Calculated properties

crystal  space group  case  theory  atomic volume [Å^3/atom]
CaSc₂Te₄  I422, no. 97  -  AM05  33
Cd₆S₃Se₂Te  P4̄m2, no. 115  -  DFT (PBEsol)  27
ordered Ba₀.₅Ca₀.₅RhIn₂  Amm2, no. 38  -  DFT (r2SCAN)  24
Y₄AsSb₂Se  Imma, no. 74  ordering with Imma symmetry, 46% of pairs unlike  DFT (PBEsol)  26
Ba₃Pd₈In  R3m, no. 160  -  DFT (r2SCAN)  21
In₃PAsSb  Imm2, no. 44  -  PET-MAD-S 1.6 (machine-learned potential)  30
InAl2P2Sb  P3m1  -  DFT (r2SCAN)  25
GdPtAl₄Ge₂  R3̄m, no. 166  -  DFT (r2SCAN)  20
InGaAl3Sb5  R3m  R3m order with 21% unlike pairs  DFT (r2SCAN)  30
InAsS₃  Cmc2₁, no. 36  -  rVV10  23
MgIr₂Cu  C2/m, no. 12  -  DFT (r2SCAN)  14
YScGaGe  Amm2, no. 38  -  DFT (r2SCAN)  21